[r²SCAN] Sc4PS3 (space group Pm-3m): volume = 17.9 Å³/atom
[r²SCAN] rubidium bismuth zinc oxide RbBiZnO3 (space group P21/m): energy above hull = 76 meV/atom, cohesive energy = 3.62 eV/atom, density = 6.07 g/cm³, formation energy with spin-orbit coupling = -1.378 eV/atom
[SCAN] tin lead oxide SnPb3O6 (space group R3): hole mass (harmonic mean over directions) = 1.163 m_e
[r²SCAN+rVV10] Cu4ZrTe4 (space group I-42m), (105) surface: surface energy = 0.62 J/m2
[PBEsol] HfNbPd4 (space group Pmmm): bulk modulus = 198 GPa
[GFN1-xTB (tight binding)] B5N3PAs (space group Imm2), +0.75% shear strain between [001] and [100]: lowest optical phonon at the zone centre (negative if imaginary) = 169.4 cm⁻¹
[HSEsol] Hf6Zn4InPb (space group I4/mmm), +3% biaxial strain in the (001) plane: density of states within about 0.4 eV of the Fermi level = 0.574 states/eV per atom
[HSEsol+SOC] yttrium platinum silicide Y2PtSi (space group P21/m): theoretical band gap = 0.00 eV
[r²SCAN+rVV10] tantalum nickel antimonide TaNi2Sb2 (space group Pnma): field gradient Vzz (Ta) = 15.3 ×10²¹ V/m², field gradient's asymmetry (Ta) = 0.64, quadrupole coupling size (Ta) = 1171 MHz, highest NQR line (Ta) = 240 MHz
[r²SCANh] hafnium tin nitride Hf11SnN16 (space group P-4): volume = 10.9 Å³/atom
[r²SCAN] scandium nickel silicide Sc3NiSi2 (space group Pnma): unscreened plasma energy of free electrons = 1.80 eV, least unscreened plasma energy over polarisations = 1.45 eV, lowest plasmon = 15.64 eV, plasmonic quality −ε1/ε2 at 633 nm = 0.02, sunlight absorbed by an opaque piece = 47 %, daylight through a 10 nm film = 31 %
[r²SCAN] BaAu2InGe (space group P4/nmm): plasma frequency = 4.58 eV, rms Fermi velocity = 6.48 ×10⁵ m/s, resistivity times mean free path = 16.3 ×10⁻¹⁶ Ω m², lowest plasma frequency = 4.09 eV, highest plasma frequency = 4.81 eV, resistivity times mean free path along best axis = 14.2 ×10⁻¹⁶ Ω m²
[r²SCAN+rVV10 shifted to the HSE06 gap] Tl2GeCl2F4 (space group C2/m): refractive index at 589 nm (at 18° from c) = 1.90, refractive index at 589 nm (along b) = 1.91, refractive index at 589 nm (at 13° from a) = 1.92
[HSE12] barium silver germanide BaAgGe3 (space group I4mm): density of states within about 0.2 eV of the Fermi level = 0.165 states/eV per atom
[r²SCAN] CrB-type ScSi: shear modulus = 76 GPa, Young's modulus = 184 GPa
[r²SCAN+SOC] zinc tungsten nitride ZnWN2 (space group P63mc), electrons in the conduction band (remark: The undoped crystal's own electrons and holes change the coefficient by 10 μV/K or more up to 10²⁰ per cm³ at 300 K, up to 10²⁰ at 600 K and up to 10²⁰ at 900 K, and the second set's often at heavier doping and lower temperature too. Those values hang on the overlap, and on giving electrons and holes the same relaxation time. r2SCAN can close a real gap. HSE06 gives these bands a gap of 0.35 eV): Seebeck coefficient at 300 K (doping 1e+18 per cm³) = -64 μV/K, Seebeck coefficient at 300 K (doping 1e+19 per cm³) = -80 μV/K, Seebeck coefficient at 300 K (doping 1e+20 per cm³) = -122 μV/K, Seebeck coefficient at 300 K (doping 1e+21 per cm³) = -47 μV/K
[r²SCAN] chalcopyrite BeGeAs2, (101) surface plane: surface energy = 0.97 J/m2
[HSE06+SOC] pyrite-type OsS2 (space group Pa-3), electrons: highest power factor over relaxation time (300 K) = 2.1 ×10¹⁰ W/(m K² s), highest power factor over relaxation time (600 K) = 5.8 ×10¹⁰ W/(m K² s), highest power factor over relaxation time (900 K) = 10 ×10¹⁰ W/(m K² s)
[r²SCAN+rVV10] gold(111)/calcium stannate (001) interface (remark: this method failed a lab check: a work of adhesion's change between two substrates): work of separation = 1.06 J/m², work of adhesion (at most twice the metal's surface energy) = 1.06 J/m², contact angle = 98 degrees
[r²SCAN+rVV10] intermetallic Sr3Pd4Bi4 (space group Immm): density = 8.50 g/cm³
[r²SCAN+SOC] triclinic RbNbO3, electrons in the conduction band (remark: The electrons are so heavy that they may hop rather than move in bands, which the calculation assumes): Seebeck coefficient at 900 K (doping 1e+18 per cm³) = -790 μV/K, Seebeck coefficient at 900 K (doping 1e+19 per cm³) = -592 μV/K, Seebeck coefficient at 900 K (doping 1e+20 per cm³) = -394 μV/K, Seebeck coefficient at 900 K (doping 1e+21 per cm³) = -195 μV/K
[r²SCAN] Li8P2S (space group Immm): nearest neighbours (Li–S) = 2.42 Å, nearest neighbours (Li–Li) = 2.43 Å, nearest neighbours (Li–P) = 2.53 Å
[r²SCAN and r²SCAN+rVV10] C7H5KO5S (space group P-1): static dielectric constant = 4.3
[r²SCAN] Hf2ZrS4Se2 (space group C2), isolated sheet, 2 layers (remark: doubtful): mean electron effective mass = 0.45 m_e